Simulation summary

We ran r²SCAN on Sc3Mg12Zr intermetallic [P4/mmm] and found that its width of the hyperbolic region is 0.00 eV and its mean imaginary part of the interband dielectric function from 800 to 2500 nm is 33. We ran r²SCAN on Ba3Au4In4 [Immm] and found that its width of the hyperbolic region is 0.00 eV and its mean imaginary part of the interband dielectric function from 800 to 2500 nm is 37. We ran r²SCAN on Ta4Pt5Zn intermetallic [P4/mmm] and found that its width of the hyperbolic region is 0.00 eV and its mean imaginary part of the interband dielectric function from 800 to 2500 nm is 35. When ordered In0.5Ga1.5Sn [Cmcm] is calculated with r²SCAN, the width of the hyperbolic region is 0.00 eV and the mean imaginary part of the interband dielectric function from 800 to 2500 nm is 61. We ran r²SCAN on the strontium calcium palladium germanide SrCaPd4Ge2 [P-6m2] and found that its width of the hyperbolic region is 0.28 eV and its mean imaginary part of the interband dielectric function from 800 to 2500 nm is 11. When Ca2IrCdN [P4/mmm] is calculated with r²SCAN, the width of the hyperbolic region is 0.00 eV and the mean imaginary part of the interband dielectric function from 800 to 2500 nm is 32. When YRh2In intermetallic [P4/mmm] is calculated with r²SCAN, the width of the hyperbolic region is 0.00 eV and the mean imaginary part of the interband dielectric function from 800 to 2500 nm is 37. When Ti5Sb3P [P6_3/mcm] is calculated with r²SCAN, the width of the hyperbolic region is 0.00 eV and the mean imaginary part of the interband dielectric function from 800 to 2500 nm is 42. We ran r²SCAN on the copper antimonide CuSb2 [Pnnm] and found that its width of the hyperbolic region is 0.00 eV and its mean imaginary part of the interband dielectric function from 800 to 2500 nm is 47. We ran r2SCAN+rVV10 on SrSn2Bi intermetallic [P4/mmm] and found that its width of the hyperbolic region is 0.00 eV and its mean imaginary part of the interband dielectric function from 800 to 2500 nm is 51. We ran r²SCAN on Sr2MgCu2 intermetallic [P4/mbm] and found that its width of the hyperbolic region is 0.00 eV and its mean imaginary part of the interband dielectric function from 800 to 2500 nm is 34. When Pd4PtIn intermetallic [Cmmm] is calculated with r²SCAN, the width of the hyperbolic region is 0.00 eV and the mean imaginary part of the interband dielectric function from 800 to 2500 nm is 49. We ran r²SCAN on the palladium platinum bismuth antimonide PdPt7Bi2Sb2 [I4/mmm] and found that its width of the hyperbolic region is 0.00 eV and its mean imaginary part of the interband dielectric function from 800 to 2500 nm is 46. When BaLaAu2 intermetallic [P4/mmm] is calculated with r²SCAN, the width of the hyperbolic region is 0.00 eV and the mean imaginary part of the interband dielectric function from 800 to 2500 nm is 22. When the zirconium indium antimonide ZrIn2Sb [P4mm] is calculated with r²SCAN, the width of the hyperbolic region is 0.00 eV and the mean imaginary part of the interband dielectric function from 800 to 2500 nm is 53. We ran r²SCAN on CaY3Ru2 [P4/mmm] and found that its width of the hyperbolic region is 0.00 eV and its mean imaginary part of the interband dielectric function from 800 to 2500 nm is 29.